{"formula": "MgZn", "sg": "Pmma, no. 51", "xc": "r²SCAN", "states at the Fermi level per eV per atom of its element (Zn 3d)": 0.004}
{"formula": "LaAuSb2", "sg": "I4/mmm", "xc": "r2SCAN+rVV10", "states at the Fermi level per eV per atom of its element (La 5d)": 0.16, "states at the Fermi level per eV per atom of its element (La 4f)": 0.075, "states at the Fermi level per eV per atom of its element (Au 5d)": 0.056, "states at the Fermi level per eV per atom of its element (Sb 5s)": 0.022, "states at the Fermi level per eV per atom of its element (Sb 5p)": 0.28}